Computed values

We ran DFT-r2SCAN on monoclinic Np(PO4)F (P2_1/c) and found that its S_vib at 50 K is 11.9 J/(mol K), its S_vib at 100 K is 39.9 J/(mol K), its S_vib at 200 K is 95.2 J/(mol K), its S_vib at 298 K is 140.0 J/(mol K), its S_vib at 600 K is 238.0 J/(mol K) and its S_vib at 1000 K is 320.6 J/(mol K).
When BaLa2O4 (Pnma) is calculated with DFT-r2SCAN, the constant-volume heat capacity at 50 K is 41.3 J/(mol K), the constant-volume heat capacity at 100 K is 89.6 J/(mol K), the constant-volume heat capacity at 200 K is 137.9 J/(mol K), the constant-volume heat capacity at 298 K is 155.4 J/(mol K), the constant-volume heat capacity at 600 K is 169.4 J/(mol K) and the constant-volume heat capacity at 1000 K is 172.9 J/(mol K).